Task: estimate the HSE06 result for the (130) surface of Ca3As4 (space group Fdd2) (ending in Ca (out of 3 Ca) over half a plane of As and 2 As, from the bulk band edges).
Answer: surface ionisation energy 3.79 eV

Q: What does LAK give for the (110) Mg₂GeO₄ surface (space group Pbam) (8.9 Å thin film)?
A: The surface ionisation energy is 5.25 eV.

Q: What does r2SCAN+rVV10 give for the (100) HgCdTe₂ surface (space group Pnma)?
A: The surface ionisation energy is 5.20 eV.

Q: What does r2SCAN give for the (001) Bi₂S₆O₂₁ surface (space group P-1) (outermost layer O, subsurface O and S, from the bulk band edges)?
A: The surface ionisation energy is 9.48 eV.

Q: What does r2SCAN+U give for the (210) NiHfF₆ surface (space group Fm-3m) (outermost layer F (out of NiHfF₄), subsurface half a layer of F, NiHfF₃ (out of NiHfF₄) and 2 F, from the bulk band edges)?
A: The surface ionisation energy is 9.40 eV.

Task: estimate the r2SCAN result for a 2D slab of SnAt₂.
Answer: ionisation energy 5.55 eV

Task: estimate the r2SCAN result for the (010) surface of LiZnPO4 (space group Pna21) (ending in O over LiZnPO2, from the bulk band edges).
Answer: surface ionisation energy 7.81 eV

Q: What does r2SCAN+rVV10 give for the (0001) PbSi₂Se₂ surface (space group P-3m1)?
A: The surface ionisation energy is 3.78 eV.

In experiments on SnO2 (P42/mnm), the surface ionisation energy is 8.6 eV.
Task: estimate the r2SCAN+D3(BJ) result for a 2D slab of SnO₂ (space group P-3m1) (3L).
Answer: surface ionisation energy 8.63 eV

Task: estimate the HSE06 result for the (110) surface of GeAs2O7 (space group P-1) (ending in half a plane of O over As, from the bulk band edges).
Answer: surface ionisation energy 10.82 eV

Task: estimate the r2SCAN result for a (0001)-oriented surface of ilmenite (FeTiO₃).
Answer: surface ionisation energy 4.14 eV

Q: What does r2SCAN give for the (110) surface of HoAlO3 (space group Pm-3m) (remark: 4f levels left out)?
A: The surface ionisation energy is 6.92 eV.